DFT results

KAgBe2F6 [C2/c, #15] | r2SCAN shifted to the HSE06 gap | direct optical absorption onset E_onset at 1 μm⁻¹: 5.98 eV | theoretical excess of the optical onset over the energy gap: 0.86 eV | direct optical absorption onset E_onset at 10 μm⁻¹: 8.36 eV | direct absorption coefficient at 589 nm: 0.00 per μm | ideal solar cell efficiency η (thickness L = 0.5 μm, direct absorption): 0.0 %
Ba2AgO2Br [R-3m, #166] | r2SCAN+rVV10 | in-plane (ab) hole effective mass: 5.0 mₑ | hole effective mass along the c axis: 14 mₑ
Ag3TaTe2Se2 [Cmm2], electrons | HSE06 + SOC | thermopower at room temperature for a doping level of 1e+18 cm⁻³: -577 μV/K | thermopower at room temperature for a doping level of 1e+19 cm⁻³: -382 μV/K | thermopower at room temperature for a doping level of 1e+20 cm⁻³: -208 μV/K | thermopower at room temperature for a doping level of 1e+21 cm⁻³: -66 μV/K
MnFeCoSi [F-43m] | r²SCAN | mean atoms-in-molecules (AIM) charge on Mn: 0.58 e | mean atoms-in-molecules (AIM) charge on Fe: -0.28 e | mean atoms-in-molecules (AIM) charge on Co: -0.37 e | mean atoms-in-molecules (AIM) charge on Si: 0.07 e
Li2SmScFe2H12 [I-42d, #122] | HSE (remark: 4f levels left out) | theoretical Eg: 3.90 eV
K3BiF7 [Cm, #8] | r²SCAN (remark: has imaginary modes; may be too low, without LO-TO splitting) | ω_max: 444 1/cm
ordered Hf2CuAs0.5P0.5 [Pm, #6] | r²SCAN | C44: 136 GPa | C55: 87.7 GPa | C66: 101 GPa | C15: -6.1 GPa | C25: 8.6 GPa | C35: -12.9 GPa
BaTa2O6 [P-31m, #162], Ta self-interstitial | r2SCAN with HSE06 band edges | charge-state transition level (2+/+) referenced to the VBM: 4.30 eV | charge-state transition level (2+/+) under the CBM: 1.63 eV
FeSO4·2H2O [Pccn, #56] | HSE | largest sphere-integrated Fe moment magnitude: 3.49 μB
Hg2ZnS3 [Cmc21, #36], S on the Hg site, in the growth regime where the defect forms most readily | r2SCAN with HSE06 band edges (remark: further charges may be stable) | defect formation energy E^f for a mid-gap Fermi level: 1.59 eV
NbVC [I-42d] | HSE12s | theoretical Eg: 0.00 eV
YNiSi2 [Amm2] | r²SCAN | theoretical Eg: 0.00 eV
Li3Ga [Fm-3m] | HSE (remark: without LO-TO splitting) | top zone-centre optical mode: 383 1/cm
Cu2InGaTe4 [I-4] | r2SCAN+rVV10 shifted to the HSE06 gap | n(0): 3.19 | ion-clamped dielectric constant: 10.2 | refractive index n (λ = 589 nm): 4.12 | static electronic birefringence: 0.047 | double refraction for 589 nm light: 0.009 | direct optical absorption onset E_onset at 1 μm⁻¹: 1.25 eV
In2GeS4 [Pnma, #62], electron carriers | r2SCAN + SOC (remark: The undoped crystal's own electrons and holes change the coefficient by 10 μV/K or more up to 10¹⁸ per cm³ at 900 K, and the second set's often at heavier doping and lower temperature too. Those values hang on the gap, and on giving electrons and holes the same relaxation time. r2SCAN usually makes a gap too narrow. HSE06 gives these bands a gap of 1.30 eV) | thermopower at 900 K for a doping level of 1e+18 cm⁻³: -475 μV/K | thermopower at 900 K for a doping level of 1e+19 cm⁻³: -298 μV/K | thermopower at 900 K for a doping level of 1e+20 cm⁻³: -134 μV/K
BaAgAl2Si [Imm2, #44] | r²SCAN | electron-phonon coupling constant λ: 0.303 | electronic mean free path ℓ at room temperature: 10.73 nm
hexagonal PtSn, (11-20) in-plane biaxial strain of +0.8% | r²SCAN (remark: without LO-TO splitting) | top zone-centre optical mode: 179 1/cm
Zn4MnO5 [P3m1, #156] | r2SCAN+U | density of states effective mass for electrons: 0.23 mₑ | effective density of states for electrons at room temperature: 2.8e+18 cm^-3 | separation between the lowest conduction band and the next one of the same spin: 0.34 eV | mh*: 11 mₑ | mdh*: 5.1 mₑ | valence-band effective DOS at room temperature: 2.9e+20 cm^-3
K6Co2O7 [P21/c, #14] | r2SCAN+U | shear modulus: 19.1 GPa | modulus of elasticity in tension: 49.2 GPa | Poisson ratio: 0.29 | mass density: 2.84 g cm⁻³ | incompressibility K: 38.5 GPa | universal anisotropy index A^U: 0.10
NiSe2O5 [C2/c, #15] | HSE | theoretical Eg: 4.50 eV
AgBSe2 [Pna21, #33], temperature: 900, bands: hse06, carriers: electrons, doping: 19 | strained cells' levels (r2SCAN, without spin-orbit coupling) | electron deformation potential: 7.6 eV
Sr2VS4 [P21/m, #11] | HSE | theoretical Eg: 1.88 eV
Au3Cu/AlGaN2(0001) Schottky junction | r2SCAN with HSE06 band edges (remark: this method failed its lab check) | n-type Schottky barrier height: 1.66 eV | p-type Schottky barrier height: 2.52 eV
ordered Al0.5Ga0.5SbO4 [P2, #3] | r2SCAN+D3(BJ) (remark: doubtful: it includes the strain energy of another functional's geometry) | mixing energy relative to AlSbO4 and GaSbO4 in the P2/c structure: 3.327 meV atom⁻¹
Ce2NiSiI2 [P3m1, #156] | r2SCAN+rVV10 | valence-band effective DOS at room temperature: 6.9e+19 cm^-3 | energy offset ΔE to the next same-spin valence band: 0.00 eV | energy offset to the valence-band maximum of the other spin channel: 0.10 eV
glassy O66.67Ge33.33, Ag interstitial defect, averaged over sites | HSE (remark: this method missed its lab check; a learned potential made the glass; only 1 of 6 sites gave a value) | vertical transition level (+1 → +2) relative to the valence band maximum: -1.00 eV | unrelaxed charge transition level, energy below E_CBM, +1 → +2 in the +1 geometry: 6.13 eV
Tl2PbNb2O7 [C2/m, #12] | r2SCAN+rVV10 | electric field gradient Vzz at Tl: -10.3 ×10²¹ V/m² | quadrupole asymmetry parameter for thallium: 0.50 | electric field gradient Vzz at Pb: 4.40 ×10²¹ V/m² | quadrupole asymmetry parameter for lead: 0.12 | electric field gradient Vzz at Nb: -7.28 ×10²¹ V/m² | quadrupole asymmetry parameter for niobium: 0.20
glassy SnO2–SiO2–In2O3 (60.2 mol% SnO2, 32.3 mol% SiO2, 7.5 mol% In2O3) | r2SCAN+rVV10 (remark: a learned potential made the glass; this method failed its lab check; its conductivities tend to be low) | Allen-Feldman thermal conductivity at 100 K: 0.372 W/(m K) | Allen-Feldman thermal conductivity at 150 K: 0.485 W/(m K) | Allen-Feldman thermal conductivity at 200 K: 0.559 W/(m K) | Allen-Feldman thermal conductivity at 250 K: 0.610 W/(m K) | Allen-Feldman thermal conductivity at 400 K: 0.692 W/(m K) | Allen-Feldman thermal conductivity at 500 K: 0.718 W/(m K)
Sm2Te3 [Pnma] | r2SCAN+rVV10 | C44: 35.9 GPa | C55: 28.3 GPa | C66: 33.0 GPa
Ti5FeSb6 [P-3m1, #164] | r²SCAN | mass density: 6.59 g cm⁻³ | energy above the lowest-energy combination of other phases: 28 meV atom⁻¹ | energy of cohesion: 4.07 eV per atom | density of states at the Fermi level: 0.63 per eV per atom
Y2Ti2O7 [C2/m], at 300 K | r²SCAN | cubic anharmonic force as a percentage of the harmonic force at classical thermal displacements: 15 | percentage contribution of four-phonon processes to the scattering of heat-carrying phonons: 23 | percentage of κ_lat carried by phonon coherences: 13
TiNbGaC [P-6m2, #187] | r²SCAN | bulk modulus B0: 174 GPa